Simulation summary

Calculations on Al3BN4 (space group Cm) with r2SCAN yield an upper bound on the polarization switching barrier of 389 meV/atom, an upper bound on the theoretical polarization switching field of 127 MV/cm and an energy of the nonpolar reference structure relative to the polar phase of 338 meV/atom.
With r²SCAN+rVV10, we obtain for AlBi₃S₆ (space group Cmc2₁) an upper bound on the polarization switching barrier of 271 meV/atom, an upper bound to the double-well depth of the polar distortion of 210 meV/atom and an energy of the nonpolar reference structure relative to the polar phase of 210 meV/atom.
Calculations on CaGeN₂ (space group Pna2₁) with r2SCAN yield an upper bound on the polarization switching barrier of 185 meV/atom, an upper bound to the double-well depth of the polar distortion of 185 meV/atom and an energy of the nonpolar reference structure relative to the polar phase of 185 meV/atom.
Calculations on Pb₂B₂O₅ (space group P1) with r2SCAN yield an upper bound on the polarization switching barrier of 199 meV/atom, an upper bound to the double-well depth of the polar distortion of 101 meV/atom, an upper bound on the theoretical polarization switching field of 129 MV/cm and an energy of the nonpolar reference structure relative to the polar phase of 101 meV/atom.
With r2SCAN, we obtain for manganese silicon nitride (space group Pna2₁) an upper bound on the polarization switching barrier of 333 meV/atom, an upper bound on the theoretical polarization switching field of 64.5 MV/cm and an energy of the nonpolar reference structure relative to the polar phase of 333 meV/atom.